Simulation summary

| Formula | Space group | System | experimental value | Functional | Remark | Result |
|---|---|---|---|---|---|---|
| Mn4Co8Ga3Si | R-3m, #166 | - | - | r²SCAN with spin–orbit coupling | - | spin contribution to the magnetization 1.15 T |
| Hf2NbSe2Te4 | P3m1, #156 | +1.5% uniaxial strain along [11-20] | - | r²SCAN+D3(BJ) | - | lowest optical-branch frequency at the BZ center (negative for an imaginary mode) 17.99 cm^-1 |
| MnI2 | P-3m1 | - | density = 5 g/cm³ (given as specific gravity), cohesive energy = 175 kcal/mol (CdI2 type) | r²SCAN+rVV10 | - | volumetric mass density 5.12 g/cm^3; energy above the convex hull of competing phases -313 meV atom⁻¹; cohesive energy per atom 2.94 eV per atom |
| Ag2RuBr6 | R-3 | sheet, 1 layer | - | HISS | - | calculated band gap 1.7 eV |
| MgAu10 | C2/m, #12 | - | - | r2SCAN | - | perceptual lightness L* 86; a* coordinate in CIELAB color space 9; CIELAB b* 26; CIELAB chroma C* 27 |
| LaCu2SbAs | P4/nmm, #129 | antimony-121 Mössbauer spectra | - | r2SCAN | - | δ(Sb) relative to InSb 2.05 mm/s; Sb quadrupole interaction eQV_zz -0.82 mm/s; Vzz(Sb) 1.87 ×10²¹ V/m²; EFG asymmetry parameter η at the Sb site 0.00 |
| Ag3Mn(PO4)2 | P-1, #2 | - | - | r²SCAN+U | - | elastic stiffness constant C11 151 GPa; elastic stiffness constant C12 74.2 GPa; elastic stiffness constant C13 83.1 GPa; elastic stiffness constant C22 126 GPa; elastic stiffness constant C23 75.7 GPa; elastic stiffness constant C33 123 GPa |
| Ti2WGa2 | P4/mbm | - | - | r2SCAN | - | shortest Ga–Ga distance 2.43 Å; distance between the nearest titanium and gallium atoms 2.53 Å; distance between the nearest tungsten and gallium atoms 2.66 Å |
| K2TaNbO6 | Imm2, #44 | Sr_K center, 1 in 8 | undoped KTa0.5Nb0.5O3 (alloy): band gap = 3.6 eV | rev-vdW-DF2 | - | calculated largest spacing between adjacent energy levels near the Fermi level 1.899 eV; calculated energy separation between the highest filled and lowest empty states 0.000 eV |
| Ba2CaReO6 | P-1 | - | - | r2SCAN | - | Re spin moment magnitude (with SOC) 0.35 μ_B |
| MgCdZnS3 | P1 | on the lattice of MgCdZnSe3 | - | r2SCAN | without LO-TO splitting | top zone-centre optical mode 272 cm^-1 |
| stannite copper zinc tin selenide | - | Sb_Sn center, in the growth that favours it most | - | r²SCAN with HSE06 band edges | - | defect formation energy at mid-gap 0.72 eV |
| YMg7 | P-6m2, #187 | - | - | r2SCAN | - | unscreened intraband plasma energy 4.55 eV; smallest eigenvalue of the unscreened plasma frequency tensor 4.29 eV; position of the lowest plasmon resonance 11.01 eV; plasmonic quality factor −ε1/ε2 at 633 nm 1.6; solar absorptance of an opaque sample 22 %; visible light transmittance of a 10 nm film 30 % |
| CoAg2Ni6Cu6 | Fmm2, #42 | at 6 GPa | - | PBEsol+DMFT | - | largest local d moment surviving at long times in the paramagnet 1.488 μ_B; largest instantaneous d-shell magnetic moment 1.787 μ_B; m*/m_band 3.502 |
| Cs2K3AuO2Te | P-4m2, #115 | - | - | SevenNet-0 (machine-learned potential) | - | ΔEf -1.1 eV per atom |
| diarsenic triselenide | P2_1/m, #11 | - | - | r²SCAN+rVV10 | has imaginary modes; without LO-TO splitting | top zone-centre optical mode 264 cm^-1 |
| Al2SnSe | I-42d, #122 | on the lattice of Al2SnTe | - | LDA | doubtful: the gap is so narrow that the bands may be crossed or inverted | calculated band gap 0.1 eV |
| Fe4Co8Ga3Si | Pm-3m | - | - | r2SCAN | - | mean atomic volume 11 Å^3/atom |
| K4AuI2Cl | P-1 | - | - | PBEsol | - | mean atomic volume 38 Å^3/atom |
| YRh5SnP2 | P4/mmm, #123 | - | - | r2SCAN | - | ΔEf -0.9 eV per atom |
| NiGeTeO6 | P-31c | - | - | r²SCAN+U | - | modulus of elasticity in shear 82 GPa; Young's modulus 211 GPa |
| Hf2Zr2Ti | Cmcm, #63 | - | - | r2SCAN | - | largest atom-resolved magnetic moment 0.68 μ_B; μ0M 0.00 T; absolute spin polarisation at the Fermi level 0.00 %; magnetic energy difference ΔE = E_other − EFM (lowest-energy other order) -9 meV per magnetic atom |
| V4MnRh5 | P4/mmm, #123 | - | - | r2SCAN | - | avg. Bader vol. (V) 9.7 Å^3; avg. Bader vol. (Mn) 11.2 Å^3; avg. Bader vol. (Rh) 17.4 Å^3 |
| Cs3SiTe3 | C2/m | - | - | HSE06 | - | calculated minimum direct band gap 2.73 eV; calculated SOC-corrected band gap 2.39 eV; calculated smallest same-k valence-to-conduction gap with SOC 2.57 eV |